First-principles data

Zr5Ge3 [I4/mcm], (100) surface; r²SCAN; workfunction: 3.95 eV
AuCu3-type Sn3Yb, (110) surface; r²SCAN; workfunction: 3.61 eV
Al6Cu5Ni [Cmmm], (010) surface, 6.2 Å thick film; GGA-PBEsol; workfunction: 4.69 eV
BiSb3Te6 [Imm2], (100) surface, 4.3 Å film; r2SCAN+SOC; workfunction: 4.18 eV
In3Ca8 [P-1], (100) surface, outermost layer Ca, subsurface Ca and Ca2In2; r²SCAN; workfunction: 3.13 eV
IrMnZr [Imma], (101) surface, outermost layer half a layer of Zr, subsurface Mn; r²SCAN; workfunction: 3.96 eV
CaCu5-type lanthanum pentanickel [P6/mmm], (11-21) surface; r²SCAN; workfunction: 3.73 eV [expt.: LaNi5 (phase not stated): work function 3.47 eV (1200 to 1450 K, thermionic, at maximum emission current, thermionic emission)]
Cd3Au [P6_3cm], (10-10) surface; r2SCAN+rVV10; workfunction: 4.40 eV
AuAl [P21/m], (001) surface, ending in half a plane of Al over Au; r²SCAN; workfunction: 4.44 eV
ZnAu2CuMg2Sc2 [P-4m2], (100) surface, outermost layer ScMgCuAu, subsurface ScMgAuZn; r²SCAN; workfunction: 3.72 eV
ZnSr2Ba, (110)-oriented film, slab thickness of about 8 Å, indexed in the ordered cell, Ba atoms nearest the surface replaced with Ca; r²SCAN; workfunction: 2.65 eV
TiSc4N4 [I4/m], (001) surface; r²SCAN; workfunction: 2.76 eV
SnFe2U2 [P4/mbm], (100) surface, 10.8 Å thick film; GGA-PBEsol; workfunction: 3.51 eV
CsCl-type ZnTi, (310) surface; r²SCAN; workfunction: 3.91 eV
Ti4InGeN2 [P-6m2], (11-20) surface, 6.0 Å film; HSE; workfunction: 3.53 eV
InPd8 [I4/mmm], (211) surface; r²SCAN; workfunction: 4.71 eV